First-principles data

Formula  Space group  Method  Result
C₁₃H₁₂ClNO₂  P1̄  r2SCAN+rVV10  elastic stiffness C11 20.1 GPa; elastic stiffness C12 9.0 GPa; elastic stiffness C13 7.1 GPa; elastic stiffness C22 17.1 GPa; elastic stiffness C23 5.0 GPa; elastic stiffness C33 27.3 GPa
Ni  R-3m  r2SCAN meta-GGA  elastic stiffness C11 371 GPa; elastic stiffness C12 155 GPa; elastic stiffness C13 118 GPa; elastic stiffness C33 395 GPa; elastic stiffness C44 82.8 GPa; elastic stiffness C14 9.5 GPa
NbCoAs  Pnma  r2SCAN meta-GGA  elastic stiffness C11 329 GPa; elastic stiffness C12 171 GPa; elastic stiffness C13 131 GPa; elastic stiffness C22 315 GPa; elastic stiffness C23 172 GPa; elastic stiffness C33 330 GPa
Ga₂SeTe₂  Cc  r2SCAN+rVV10 and r2SCAN  elastic stiffness C11 49.9 GPa; elastic stiffness C12 19.5 GPa; elastic stiffness C13 9.0 GPa; elastic stiffness C22 61.6 GPa; elastic stiffness C23 13.3 GPa; elastic stiffness C33 80.7 GPa
La2O2(O2)  Immm  r2SCAN meta-GGA  elastic stiffness C11 219 GPa; elastic stiffness C12 55.8 GPa; elastic stiffness C13 80.2 GPa; elastic stiffness C22 125 GPa; elastic stiffness C23 62.3 GPa; elastic stiffness C33 170 GPa
Al₄Ge₂La₂Pd  I4/mmm  r2SCAN meta-GGA  elastic stiffness C11 154 GPa; elastic stiffness C12 49.4 GPa; elastic stiffness C13 40.2 GPa; elastic stiffness C33 180 GPa; elastic stiffness C44 50.9 GPa; elastic stiffness C66 55.3 GPa
PtSe₂  Cmcm  r2SCAN meta-GGA  elastic stiffness C44 16.3 GPa; elastic stiffness C55 33.0 GPa; elastic stiffness C66 70.0 GPa
La₆Mg₅Sn  Cmmm  r2SCAN meta-GGA  elastic stiffness C44 36.5 GPa; elastic stiffness C55 36.5 GPa; elastic stiffness C66 9.3 GPa
EuNi2Ga3  Cmcm  r2SCAN meta-GGA  elastic stiffness C44 66.0 GPa; elastic stiffness C55 54.0 GPa; elastic stiffness C66 44.6 GPa
C₂₈H₂₈CoN₂O₁₂  P1̄  r2SCAN+rVV10  elastic stiffness C45 6.6 GPa; elastic stiffness C46 -9.2 GPa; elastic stiffness C56 -3.5 GPa
K₂S₇Sb₄  C2/c  r2SCAN+rVV10  elastic stiffness C46 -1.4 GPa
AlBa₁₂Cu₆  Im3̄  r2SCAN meta-GGA  elastic stiffness C11 28.2 GPa; elastic stiffness C12 6.6 GPa; elastic stiffness C44 8.3 GPa
Ca₃P₄Si₂  P2₁/c  r2SCAN meta-GGA  elastic stiffness C44 54.7 GPa; elastic stiffness C55 53.3 GPa; elastic stiffness C66 43.0 GPa; elastic stiffness C15 -9.1 GPa; elastic stiffness C25 9.6 GPa; elastic stiffness C35 -2.4 GPa
C₅H₈N₂O₅  P1̄  r2SCAN+rVV10  elastic stiffness C45 2.5 GPa; elastic stiffness C46 -2.5 GPa; elastic stiffness C56 -0.5 GPa
Mg₂O₈Rh₃  C2/m  r2SCAN meta-GGA  elastic stiffness C11 163 GPa; elastic stiffness C12 78.0 GPa; elastic stiffness C13 115 GPa; elastic stiffness C22 269 GPa; elastic stiffness C23 99.9 GPa; elastic stiffness C33 234 GPa
H₄O₁₂S₃Sr  P1̄  r2SCAN+rVV10  elastic stiffness C11 61.1 GPa; elastic stiffness C12 30.9 GPa; elastic stiffness C13 15.4 GPa; elastic stiffness C22 41.5 GPa; elastic stiffness C23 11.1 GPa; elastic stiffness C33 27.3 GPa
Co₃F₄O₂  P1̄  r2SCAN+U  elastic stiffness C24 -17.1 GPa; elastic stiffness C25 -7.7 GPa; elastic stiffness C26 -16.2 GPa; elastic stiffness C34 -15.5 GPa; elastic stiffness C35 -14.2 GPa; elastic stiffness C36 -3.5 GPa
LaMgPt₂Si₂  P3̄m1  r2SCAN meta-GGA  elastic stiffness C11 235 GPa; elastic stiffness C12 110 GPa; elastic stiffness C13 80.3 GPa; elastic stiffness C33 158 GPa; elastic stiffness C44 43.2 GPa; elastic stiffness C14 11.5 GPa
Sr4Hf3TiO12  P-1  r2SCAN meta-GGA  elastic stiffness C11 285 GPa; elastic stiffness C12 112 GPa; elastic stiffness C13 101 GPa; elastic stiffness C22 295 GPa; elastic stiffness C23 109 GPa; elastic stiffness C33 310 GPa
alpha-S₃Sm₂  -  r2SCAN meta-GGA  elastic stiffness C44 40.5 GPa; elastic stiffness C55 43.3 GPa; elastic stiffness C66 46.7 GPa
Ca₂O₄Ti  Pnma  r2SCAN meta-GGA  elastic stiffness C44 46.1 GPa; elastic stiffness C55 51.3 GPa; elastic stiffness C66 42.3 GPa
HfTiMnRh  P4mm  r2SCAN meta-GGA  elastic stiffness C11 355 GPa; elastic stiffness C12 104 GPa; elastic stiffness C13 115 GPa; elastic stiffness C33 363 GPa; elastic stiffness C44 72.0 GPa; elastic stiffness C66 71.7 GPa
Sn₂Zr  P6₂22  r2SCAN meta-GGA  elastic stiffness C11 192 GPa; elastic stiffness C12 42.5 GPa; elastic stiffness C13 41.7 GPa; elastic stiffness C33 247 GPa; elastic stiffness C44 48.3 GPa
PbFCl-type OSZr  -  r2SCAN meta-GGA  elastic stiffness C11 295 GPa; elastic stiffness C12 135 GPa; elastic stiffness C13 117 GPa; elastic stiffness C33 286 GPa; elastic stiffness C44 95.9 GPa; elastic stiffness C66 108 GPa